When unstrained NbB2 (P6/mmm) is measured, the Sommerfeld coefficient is 2.331 mJ/(mol K²). Calculations on hexagonal NbB₂ (+2.4% equibiaxial strain in (10-10)) with PBEsol+DMFT yield a Sommerfeld coefficient γ of 2.802 mJ/(mol K²). Calculations on a hexagonal Ru-Co compound RuCo₃(11-20) slab in No. 187 (5.1 Å thick layer) with PBEsol+DMFT yield a Sommerfeld coefficient γ of 109.32 mJ/(mol K²). Calculations on monoclinic Co-Ni-Cu-Ru compound Co₂Ni₂CuRu₂ in No. 6 with PBEsol+DMFT yield a Sommerfeld coefficient γ of 57.820 mJ/(mol K²). With PBEsol+DMFT, we obtain for rhombohedral Y-Pd-Zn-Ga compound Y₄Pd₂ZnGa in No. 166 a Sommerfeld coefficient γ of 12.744 mJ/(mol K²). With PBEsol+DMFT, we obtain for orthorhombic Co-Ni compound CoNi₅ in No. 65 a Sommerfeld coefficient γ of 154.74 mJ/(mol K²). Calculations on tetragonal Pb₂CuO₄ (lead copper oxide) in No. 139 with PBEsol+DMFT yield a Sommerfeld coefficient γ of 5.803 mJ/(mol K²). Calculations on IrRhNi2 in I-4m2 with PBEsol+DMFT yield a Sommerfeld coefficient γ of 16.252 mJ/(mol K²). Calculations on tetragonal Co₄Al₃Ge (cobalt aluminum germanide) in No. 123 (-1% equibiaxial strain in (001)) with PBEsol+DMFT yield a Sommerfeld coefficient γ of 26.000 mJ/(mol K²).